When ordered Zr0.5Ti0.5Ta5 (No. 12) is calculated with SG4, the average DOS within approximately ±0.4 eV of the Fermi level is 1.395 states/eV per atom.

We ran r²SCAN on Eu5Si3H (No. 97) and found that its G is 29.7 GPa, its elastic modulus is 72.5 GPa, its negative ratio of transverse to axial strain is 0.22, its mass density is 6.20 g/cm^3, its bulk modulus (K) is 42.8 GPa and its universal elastic anisotropy (AU) is 0.31.

When AuRh2Sr6 (No. 162) is calculated with r²SCAN, the first-neighbor distance r(Sr–Rh) is 2.94 Å and the first-neighbor distance r(Sr–Au) is 3.19 Å.

We ran PBEsol on ordered MgSn0.5Ge0.5P2 (No. 82) and found that its C13 is 53.64 GPa, its C33 is 80.14 GPa, its C44 is 40.08 GPa, its Poisson's ratio from the Hill-averaged bulk and shear moduli is 0.310, its polycrystalline longitudinal sound velocity is 5.607 km s⁻¹ and its transverse elastic wave velocity in the polycrystal is 2.943 km s⁻¹.

When SrCaCo2N2 (Pmmm) is calculated with r²SCAN, the maximum atomic magnetic moment μ_max is 1.36 Bohr magnetons, the magnetisation μ0M is 0.00 T and the E(lowest non-FM order) − E(FM) is -319 meV per magnetic atom.

When Sr2AgBi2 (C2/m) is calculated with r²SCAN+rVV10, the EFG Vzz (Ag) is 6.60 ×10²¹ V/m² and the quadrupole asymmetry parameter for silver is 0.91.

We ran PET-MAD-S 1.6 (machine-learned potential) on ordered Cs0.5K0.5Br (No. 166) (at 1 gigapascals) and found that its softest optical mode frequency at q = 0 (negative if unstable) is 67.70 cm-1.

When Al3Ga2ZnTa2 (No. 115) is calculated with r²SCAN, the EFG Vzz (Ta) is -14.7 ×10²¹ V/m², the quadrupole asymmetry parameter for tantalum is 0.36, the Ta quadrupolar coupling magnitude is 1124 MHz, the highest Ta NQR frequency is 238 MHz, the EFG Vzz (Zn) is -3.82 ×10²¹ V/m² and the quadrupole asymmetry parameter for zinc is 0.00.

When Ti2HfMo2 (R-3m) is calculated with PBEsol, the bulk resistivity at room temperature is 51.9 μΩ cm.

When a native oxygen interstitial in ordered In1.75Ga0.25O3 (No. 15) is calculated with r²SCAN with HSE06 band edges (remark: further charges may be stable), the no-phonon line energy for electron trapping by the defect in charge state +1 is 1.79 eV, the mean phonon energy Eph for capture of an electron by the +1 charge state is 67 meV and the classical energy barrier to non-radiative electron capture by the defect in charge state +1 is 0.27 eV.

We ran r²SCAN with HSE06 band edges on Ta on Sc's site in double perovskite Ba2ScTaO6 (Fm-3m) and found that its transition level ε(+/2+) measured from the VBM is 4.45 eV and its transition level ε(+/2+) measured down from the CBM is 0.21 eV.

When ordered Ba1.5Sr0.5CaMoO6 (No. 115) is calculated with r²SCAN, the mh (∥ ab) is 2.5 m₀ and the effective hole mass along the crystallographic c axis is 2.6 m₀.

When Cu3ZnMnZr (No. 160) is calculated with LDA, the average DOS within approximately ±0.4 eV of the Fermi level is 0.898 states/eV per atom, the spin polarisation in the vicinity of the Fermi level is -56.31 %, the largest local magnetic moment (spin contribution) is 3.207 Bohr magnetons, the magnetocrystalline anisotropy energy E_MCA (positive favors an easy axis) is 0.008 meV atom⁻¹, the K_MCA (> 0 for an easy axis) is 0.092 MJ/m³ and the μ_orb of the most magnetic element is 0.039 Bohr magnetons.

We ran r²SCAN with HSE06 band edges on a substitutional aluminum impurity at the zinc site in ZnAgNaF4 (No. 74) (at the allowed chemical potentials that minimize its formation energy) (remark: further charges may be stable) and found that its charge-state +1 formation energy (EF at the VB maximum) is -0.73 eV and its charge-state -1 formation energy (EF at the VB maximum) is 6.33 eV.

When CuSc2Si (No. 38) is calculated with r²SCAN, the density of states at the Fermi level is 0.49 per eV per atom.

We ran r²SCAN on a hafnium–oxygen divacancy in hafnia (No. 29) (remark: v_Hf–v_O(-6) may not be converged; v_Hf(-4) may not be converged; v_Hf can rearrange into a lower defect) and found that its pairing energy (Vac_{Hf}[4−] + Vac_{O}[2−] → (Vac_{Hf}–Vac_{O})[6−], isolated defects minus complex) is -0.43 eV.